First-principles data

MnFe2CoNi [Fmm2], +1% uniaxial strain along [010] / PET-OMat-S (machine-learned potential) / strain energy E_s: 0.354 meV/atom / uniaxial stress (tension positive): 1.056 GPa
PbMn3(CO3)4 [R32] / r2SCAN+U / nearest-neighbour C–O distance: 1.28 Å / nearest-neighbour Mn–O distance: 2.13 Å / nearest-neighbour Pb–O distance: 2.53 Å
Np₂O₂S [P3̄m1, #164] / DFT-r2SCAN / formation energy: -3.1 eV/atom
terbium iron garnet [Ia3̄d, #230] / DFT-HSE06 (remark: 4f levels left out) / calculated smallest direct band-gap energy E_g,dir: 3.32 eV
henmilite Ca₂Cu[B(OH)₄]₂(OH)₄ [P1̄, #2] / DFT-r2SCAN / conduction-band density-of-states effective mass: 4.8 m0 / effective density of states for electrons at T = 300 K: 2.6e+20 cm^-3 / energy separation to the next conduction band of the same spin: 0.02 eV / energy separation to the opposite-spin conduction band minimum: 2.18 eV / hole effective mass: 8.7 m0 / valence band DOS mass: 5.5 m0
NiPtH6 [R-3] / DFT-HSE06 / volume: 8 Å3/atom
Cd₀.₆₈₇₅Mg₀.₃₁₂₅Se₀.₉₃₇₅Te₀.₀₆₂₅/Cd₀.₅₆₂₅Hg₀.₄₃₇₅Se, (110) orientation, at the in-plane lattice constant of MgSe₀.₆₈₇₅Te₀.₃₁₂₅ / HSE06+SOC / conduction band discontinuity ΔE_c (positive if higher in Cd0.5625Hg0.4375Se): -0.839 eV / valence band discontinuity ΔE_v (positive if higher in Cd₀.₆₈₇₅Mg₀.₃₁₂₅Se₀.₉₃₇₅Te₀.₀₆₂₅): -0.376 eV / calculated band gap of Cd₀.₆₈₇₅Mg₀.₃₁₂₅Se₀.₉₃₇₅Te₀.₀₆₂₅: 1.825 eV / calculated band gap of Cd0.5625Hg0.4375Se: 0.610 eV
Sc₄C₃ [I4̄3d, #220], electrons / HSE06+SOC / thermoelectric power at 900 K and a carrier density of 1e+18 cm⁻³: -514 μV K⁻¹ / thermoelectric power at 900 K and a carrier density of 1e+19 cm⁻³: -529 μV K⁻¹ / thermoelectric power at 900 K and a carrier density of 1e+20 cm⁻³: -340 μV K⁻¹ / thermoelectric power at 900 K and a carrier density of 1e+21 cm⁻³: -185 μV K⁻¹
Zr₅PdBi₃ [P6₃/mcm, #193] / DFT-r2SCAN / g(E_F): 0.62 per eV per atom
Na₂Cd₂Se₂S [C2/m, #12] / r2SCAN+SOC / hole-band spin splitting: 0.00 meV / k-linear spin-splitting coefficient of the valence band: 0.00 eV Å / energy separation of the spin-split conduction bands: 0.00 meV / conduction-band spin-splitting coefficient α: 0.00 eV Å
K₂Pb₃(CO₃)₃F₂ [P6₃/mmc, #194] / r2SCAN+rVV10 / C 2p electron count per atom (filled states): 1.4 / occupied C 2p band centre relative to the VBM: -5.98 eV / O 2p electron count per atom (filled states): 4.8 / occupied O 2p band centre relative to the VBM: -3.24 eV / F 2p electron count per atom (filled states): 5.6 / occupied F 2p band centre relative to the VBM: -3.41 eV
ZrS₂I₂ [P1̄, #2] / r2SCAN+rVV10 / formation energy: -1.1 eV/atom
Ba₃SrGa₃ [P6₃/mmc, #194] / DFT-r2SCAN / plasma frequency ω_p: 2.01 eV / v_F,rms: 3.14 ×10⁵ m/s / ρλ: 40.1 ×10⁻¹⁶ Ω m² / ω_p,min: 1.95 eV / maximum Drude plasma frequency: 2.13 eV / figure of merit ρλ along the optimal transport axis: 40.1 ×10⁻¹⁶ Ω m²
BaPtWO₆ [P312, #149] / DFT-PBEsol / total (electronic + ionic) dielectric constant: 15
URuAl [P6̄2m, #189] / DFT-r2SCAN / Bader partial charge averaged over U sites: 1.17 e / Bader partial charge averaged over Ru sites: -2.49 e / Bader partial charge averaged over Al sites: 1.32 e
HfSn₃S₃Se₅ [P3m1, #156] / rVV10 / volume: 26 Å3/atom
Ga₀.₃₇₅Al₀.₆₂₅As/Ga₀.₁₈₇₅Al₀.₈₁₂₅As, (001) orientation, at the in-plane lattice constant of GaAs / HSE06+SOC / conduction band discontinuity ΔE_c (positive if higher in Ga0.1875Al0.8125As): -0.101 eV / valence band discontinuity ΔE_v (positive if higher in Ga0.375Al0.625As): 0.114 eV / calculated band gap of Ga0.375Al0.625As: 1.955 eV / calculated band gap of Ga0.1875Al0.8125As: 1.967 eV
Ti₃NbIr₂ [Cmmm, #65] / DFT-r2SCAN / B_0: 208 GPa
CdZnSeS [P3m1] / DFT-r2SCAN / electric field gradient V_zz at Cd: 0.56 ×10²¹ V/m² / η_Q(Cd): 0.00 / electric field gradient V_zz at Zn: -1.33 ×10²¹ V/m² / η_Q(Zn): 0.00 / Zn NQCC (absolute value): 3.92 MHz / highest-frequency Zn NQR line: 1.17 MHz
LiAcCu₂Sb₂ [P3̄m1, #164] / DFT-r2SCAN / calculated energy gap: 0.0 eV
CaPd₉Sb₂ [P4/mmm, #123] / DFT-r2SCAN / ε_2^inter(3 eV): 12 / ε_2^inter(5 eV): 6.2
Bi6Zn2Ru8O27 [C2] / DFT-r2SCAN / nearest-neighbour Ru–O distance: 1.93 Å / nearest-neighbour Zn–O distance: 1.99 Å / nearest-neighbour Bi–O distance: 2.12 Å
LaCoNiAs₂ [P4/nmm, #129] / DFT-r2SCAN / volume: 17 Å3/atom
ZnAlAsSe [R3m], O on As's site, in the growth that favours it most / r2SCAN with HSE06 band edges / charge-state +1 formation energy (E_F at the VB maximum): 1.33 eV / charge-state -1 formation energy (E_F at the VB maximum): 4.45 eV
Sr₂Zr₇O₁₆ [R3̄, #148], at 600 K / DFT-r2SCAN / phonon frequency below which 50% of the heat is carried: 76 1/cm / phonon frequency below which 90% of the heat is carried: 167 1/cm
CsClF2 [Pnnm] / DFT-r2SCAN / electric field gradient V_zz at Cs: 6.37 ×10²¹ V/m² / η_Q(Cs): 0.38 / Cs NQCC (absolute value): 0.528 MHz / highest-frequency Cs NQR line: 0.112 MHz / electric field gradient V_zz at Cl: 70.9 ×10²¹ V/m² / η_Q(Cl): 0.00
Rb₂AgNp₃S₈ [P1, #1] / r2SCAN+rVV10 / Bader partial charge averaged over Rb sites: 0.84 e / Bader partial charge averaged over Ag sites: 0.49 e / Bader partial charge averaged over Np sites: 2.03 e / Bader partial charge averaged over S sites: -1.03 e
ScMnPd₂ [Fm3̄m, #225] / DFT-r2SCAN / plasma frequency ω_p: 6.66 eV / v_F,rms: 7.27 ×10⁵ m/s / ρλ: 8.23 ×10⁻¹⁶ Ω m² / current spin polarisation P: -3 %
Sr₃Si₂B₆O₁₆ [P1̄, #2], holes / HSE06+SOC (remark: The holes are so heavy that they may hop rather than move in bands, which the calculation assumes) / thermoelectric power at 300 K and a carrier density of 1e+18 cm⁻³: 754 μV K⁻¹ / thermoelectric power at 300 K and a carrier density of 1e+19 cm⁻³: 555 μV K⁻¹ / thermoelectric power at 300 K and a carrier density of 1e+20 cm⁻³: 358 μV K⁻¹ / thermoelectric power at 300 K and a carrier density of 1e+21 cm⁻³: 167 μV K⁻¹
zinc diarsenide [P4₃2₁2, #96] / DFT-r2SCAN / calculated derivative of the smallest direct gap with respect to ln V: -3.00 eV / inverse volume compressibility: 61.5 GPa [measured: ZnAs2 (P21/c): bulk modulus = 56 GPa]
Ta₃V₃B₄ [Amm2, #38] / DFT-r2SCAN / DOS(E_F) (with SOC): 0.30 per eV per atom / cohesive energy with SOC: 6.91 eV/atom
triclinic K₂Mo₄O₁₃ / r2SCAN shifted to the HSE06 gap / direct absorption onset at α = 1 μm⁻¹: 4.62 eV / calculated E_onset − E_g: 0.05 eV / direct absorption onset at α = 10 μm⁻¹: 4.91 eV / linear absorption coefficient (direct transitions, 589 nm): 0.00 per μm / photovoltaic efficiency limit of a 0.5 μm film from direct optical transitions: 0.0 %